crystal  symmetry  system  method  result
SrC2 (strontium carbide)  Immm, No. 71  -  r²SCAN shifted to the HSE06 gap  refractive index at long wavelengths 1.87; electronic permittivity 3.49; refractive index at 589 nm 1.92; birefringence at long wavelengths 0.286; birefringence at 589 nm 0.323; Abbe number 25
Co4 Mo1 Ti5  P4/mmm, No. 123  +1.5% equibiaxial strain in (110)  r²SCAN  volume 13.6 Å³/atom